Computed values

| Crystal | Space group | Functional | Result |
|---|---|---|---|
| BaPtS₃ | P6₃/mmc | r2SCAN meta-GGA | cell volume 238.4 Å³; number of formula units Z 2; volume per atom 23.84 Å³ |
| Cu₂SiTe₃ | Fdd2 | PET-OMat-S+D3(BJ) (machine-learned potential) | conventional cell volume 2434 Å³; number of atoms in the cell 96; volume per atom 25.35 Å³ |
| SrCd₂F₆ | C2/m | SevenNet-0 (machine-learned potential) | unit cell volume (18 atoms) 325.9 Å³ |
| HgAt₂ | P4₂/nmc | rVV10 | conventional cell volume 264.5 Å³; number of atoms in the cell 6 |
| SrB₂O₃F₂ | P31m | WC | unit cell volume (8 atoms) 77.92 Å³ |
| Yb₂AlSi₂ | P4/mbm | r2SCAN meta-GGA | volume of the conventional unit cell (10 atoms) 199.5 Å³ |
| Be₂Pb₂PAs₃ | C2 | r2SCAN meta-GGA | conventional cell volume 363.3 Å³; number of formula units Z 2; volume per atom 22.71 Å³ |
| Zn₇SeS₅Te | Cm | DFT (PBEsol) | volume of the unit cell 580.7 Å³; number of formula units Z 2 |
| Na₃SeF | Pm-3m | HSE06+D3 | volume of the conventional unit cell 84.15 Å³; number of atoms in the cell 5 |
| RbVN₂ | P4/nmm | r2SCAN+rVV10 | unit cell volume (Z = 2) 122.7 Å³ |
| chalcopyrite silver gallium selenide | - | r2SCAN meta-GGA | unit-cell volume 398.0 Å³; number of atoms in the cell 16; volume per atom 24.87 Å³ |
| ordered HgS₀.₇₅Se₀.₂₅ | P3m1 | SCAN | unit cell volume 212.6 Å³; number of atoms in the cell 8; volume per atom 26.57 Å³ |
| MgCoSnO₄ | Imma | r2SCAN+U | unit cell volume (28 atoms) 326.8 Å³ |
| Hg₃Sb₂Cl₂ | P-1 | HSE06+D3(BJ) | volume of the unit cell 220.0 Å³; number of atoms in the cell 7 |
| Sr₂PdAg | Amm2 | r2SCAN meta-GGA | volume of the conventional unit cell 234.2 Å³; number of formula units Z 2 |
| rocksalt tin telluride | - | DFT (PBEsol) | cell volume V 248.7 Å³; number of formula units Z 4 |